First-principles data

crystal	symmetry	functional	remark	result
Cr₃SeBr₇	P3m1, #156	DFT-HSE06	-	largest sphere-integrated Cr moment magnitude 2.98 μ_B; largest sphere-integrated Se moment magnitude 0.25 μ_B
K2AuPO4	P21/m	DFT-r2SCAN	-	cell volume per atom 17 Å³/atom
P21/c La2SiO5(010) on R-3m Ba2PCl(0001)	-	r2SCAN+rVV10 with HSE06 band edges	-	valence band offset ΔEv (positive if lower in Ba₂PCl) -3.17 eV; conduction band offset ΔEc (positive if lower in Ba₂PCl) 1.26 eV
SrLaInSn	F4̄3m, #216	BEEF-vdW	without LO-TO splitting	highest-frequency Γ mode without LO–TO splitting 116 1/cm
FeRuS2	P-4m2	r2SCAN+rVV10	-	free-carrier plasma frequency 0.90 eV; root-mean-square Fermi velocity 3.16 ×10⁵ m/s; interconnect figure of merit ρλ 199 ×10⁻¹⁶ Ω m²; minimum plasma frequency 0.32 eV; ωp,max 1.08 eV; electrical resistivity times electron mean free path (ρ·λ) for transport along the best axis 138 ×10⁻¹⁶ Ω m²
Mg₃Rh₄Al	P4/mmm, #123	DFT-r2SCAN	-	Rh 4d partial density of states at the Fermi level per eV per Rh atom 0.49; Al 3p partial density of states at the Fermi level per eV per Al atom 0.26
SnHPO₃ (tin(II) phosphite)	Cc, #9	r2SCAN+rVV10	-	crystal density 3.94 g cm⁻³; decomposition energy ΔEd (compound minus competing phases) 6 meV/atom; cohesive energy 4.65 eV per atom
CaIr₄Bi₁₂	Im3̄, #204	r2SCAN+rVV10	-	Ir 5d PDOS per atom integrated over occupied states 8.1; band center ε_5d − EF of occupied Ir states -3.06 eV; Bi 6s PDOS per atom integrated over occupied states 1.8; band center ε_6s − EF of occupied Bi states -11.42 eV; Bi 6p PDOS per atom integrated over occupied states 3.2; band center ε_6p − EF of occupied Bi states -3.37 eV
Zr₂Mn₃Si	P6₃/mmc, #194	DFT-r2SCAN	-	cell volume per atom 16 Å³/atom
SrCaSb	I4/mmm, #139	r2SCAN + SOC	The undoped crystal's own electrons and holes change the coefficient by 10 μV/K or more up to 10¹⁸ per cm³ at 300 K, up to 10²⁰ at 600 K and up to 10²¹ at 900 K, and the second set's often at heavier doping and lower temperature too. Those values, of which some even have their sign reversed, hang on the gap, and on giving electrons and holes the same relaxation time. r2SCAN usually makes a gap too narrow	intrinsic thermopower at 300 K with a scattering rate proportional to the density of states -533 μV/K; intrinsic thermopower at 600 K with a scattering rate proportional to the density of states -301 μV/K; intrinsic thermopower at 900 K with a scattering rate proportional to the density of states -228 μV/K
Ti6Fe5Ir	Immm	DFT-r2SCAN	-	first-neighbor distance r(Ti–Fe) 2.55 angstrom; first-neighbor distance r(Ti–Ir) 2.63 angstrom
SrSn₃	R3̄m, #166	DFT-r2SCAN	-	abs. cross section per particle volume (small sphere in water, 400–700 nm) 13 μm²/μm³; abs. cross section per particle volume (small sphere in water, 700–1350 nm) 2.9 μm²/μm³
Cu₃ZnGe	R3̄m, #166	DFT-r2SCAN	-	unscreened plasma energy of the conduction electrons 4.50 eV; lowest unscreened intraband plasma energy over electric-field directions 4.20 eV; lowest-energy plasmon 14.15 eV; LSPR quality factor −ε′/ε″ (λ = 633 nm) 0.98; solar absorptivity of the opaque material 29 %; VLT (10 nm film) 20 %
Rb₂CuP	Cmcm, #63	r2SCAN+rVV10	-	ΔE(VB1–VB2) 0.44 eV
AuSO₄ (gold(II) sulfate)	C2/c, #15	DFT-r2SCAN	-	mean-field estimate of the ordering temperature 26 K; paramagnetic Curie–Weiss temperature -7.4 K; spin-wave bandwidth 18 meV; largest spin-wave velocity 6.1 km/s
Bi₅Sb₇	Cm, #8	r2SCAN+rVV10	-	DOS at the Fermi level 0.016 per eV per atom